DFT results

| Compound | Space group | Theory | Result |
|---|---|---|---|
| Ti$_3$MgN | Pm$\bar{3}$m | r2SCAN | superconducting energy gap 0.022 meV; London penetration depth λ$_L$ 71 nm; coherence length 2300 nm; renormalized Sommerfeld coefficient γ$_0$(1 + λ$_{ep}$) 9.2 mJ/(K² mol of formula units); sum of the spin-up and spin-down DOS at the Fermi energy 0.58 per eV per atom; unscreened plasma energy ħω_pl 3.2 eV |
| RuNb$_4$Ta$_4$ | I4/mmm | PBEsol + spin-orbit coupling | superconducting energy gap 0.44 meV; relative spread of SC gap values 37 %; London penetration depth λ$_L$ 45 nm; coherence length 140 nm; renormalized Sommerfeld coefficient γ$_0$(1 + λ$_{ep}$) 33 mJ/(K² mol of formula units); sum of the spin-up and spin-down DOS at the Fermi energy 0.96 per eV per atom |
| AlGa$_3$Pd$_4$Sr$_2$ | P$\bar{4}$m2 | r2SCAN | superconducting energy gap 0.16 meV; relative spread of SC gap values 49 %; London penetration depth λ$_L$ 50 nm; coherence length 510 nm; renormalized Sommerfeld coefficient γ$_0$(1 + λ$_{ep}$) 19 mJ/(K² mol of formula units); sum of the spin-up and spin-down DOS at the Fermi energy 0.50 per eV per atom |
| Zr$_5$GeSb$_3$ | P6$_3$/mcm | PBEsol + spin-orbit coupling | superconducting energy gap 0.026 meV; London penetration depth λ$_L$ 91 nm; coherence length 1900 nm; renormalized Sommerfeld coefficient γ$_0$(1 + λ$_{ep}$) 15 mJ/(K² mol of formula units); sum of the spin-up and spin-down DOS at the Fermi energy 0.51 per eV per atom; unscreened plasma energy ħω_pl 2.5 eV |
| InPtLu | P$\bar{6}$2m | PBEsol + spin-orbit coupling | superconducting energy gap 0.080 meV; London penetration depth λ$_L$ 67 nm; coherence length 680 nm; renormalized Sommerfeld coefficient γ$_0$(1 + λ$_{ep}$) 7.0 mJ/(K² mol of formula units); sum of the spin-up and spin-down DOS at the Fermi energy 0.68 per eV per atom; unscreened plasma energy ħω_pl 3.6 eV |
| V$_2$CP MAX phase | - | r2SCAN | superconducting energy gap 0.030 meV; London penetration depth λ$_L$ 55 nm; coherence length 2200 nm; renormalized Sommerfeld coefficient γ$_0$(1 + λ$_{ep}$) 5.1 mJ/(K² mol of formula units); sum of the spin-up and spin-down DOS at the Fermi energy 0.40 per eV per atom; unscreened plasma energy ħω_pl 4.2 eV |
| V$_3$S | I$\bar{4}$2m | r2SCAN | superconducting energy gap 0.71 meV; relative spread of SC gap values 20 %; London penetration depth λ$_L$ 130 nm; coherence length 28 nm; renormalized Sommerfeld coefficient γ$_0$(1 + λ$_{ep}$) 12 mJ/(K² mol of formula units); sum of the spin-up and spin-down DOS at the Fermi energy 0.78 per eV per atom |